Calculated properties

Formula	Symmetry	System	Method	Remark	Result
Cu₃Ca	R-3m, no. 166	-	DFT-r2SCAN	metallic, and in good metals electrons carry most of the heat	bulk/shear modulus ratio 2.58; vl 4.62 km/s; transverse speed of sound 2.34 km/s; average sound velocity 2.62 km/s; Debye temperature TD 311 K; κph,min 0.82 W m⁻¹ K⁻¹
Cs4USe5	I4	-	r2SCAN+rVV10	-	Cs-projected mean phonon frequency 58 cm⁻¹; U-projected mean phonon frequency 117 cm⁻¹; Se-projected mean phonon frequency 114 cm⁻¹
LiCaVF6	P312	-	r2SCAN+U	-	single-axis rms displacement u_rms (Li, 298 K) 0.127 Å; single-axis rms displacement u_rms (Ca, 298 K) 0.092 Å; single-axis rms displacement u_rms (V, 298 K) 0.084 Å; single-axis rms displacement u_rms (F, 298 K) 0.116 Å
LiSnRuO4	Imma	-	DFT-r2SCAN	-	saturation magnetic polarisation Js 0.036 T; electron spin polarisation at εF -66 %
Zn₂YBaGe₂	P-3m1, no. 164	-	DFT-PBEsol	-	calculated E_gap 0.00 eV
double perovskite TaCrCa₂O₆(001) surface	-	terminated by Ca₂O₂ over 2 O, from the bulk band edges	r2SCAN+U	-	conduction band minimum below the vacuum level 0.89 eV
Al₃Sc₇	Immm, no. 71	-	DFT-r2SCAN	-	net magnetization 0.30 μB per atom
NbFePt4	C2/m	-	DFT-r2SCAN	-	modulus of the Nb atomic spin moment with SO coupling 0.20 μ_B; modulus of the Fe atomic spin moment with SO coupling 3.23 μ_B; total spin moment M_spin with spin–orbit coupling (SOC) 3.20 μB per formula unit
alpha-GeSe	Pnma	Br on Se's site, in the growth that favours it most	r2SCAN+rVV10 with HSE06 band edges	-	ΔHf (EF = E_VBM + Eg/2) 1.05 eV
Pt₂LaCa	Amm2, no. 38	-	DFT-r2SCAN	-	plasma frequency ωp 4.0 eV; Fermi-surface rms of the electron group velocity 0.55 ×10⁶ m/s; spin-summed density of states at the Fermi energy 0.49 per eV per atom; λ 0.28; electron–phonon transport coupling constant λtr 0.27; phonon energy ħω where cumulative λtr(ω) reaches λtr/2 9.6 meV
Rb3Ag3P2	R-3m	at 300 K	r2SCAN+rVV10	-	wavenumber below which modes carry 50% of the heat in a polycrystal with 100 nm grains 35 cm⁻¹; wavenumber below which modes carry 90% of the heat in a polycrystal with 100 nm grains 89 cm⁻¹
Hf₂IClBr₄	Pm, no. 6	-	rev-vdW-DF2	-	formation energy -1.60 eV/atom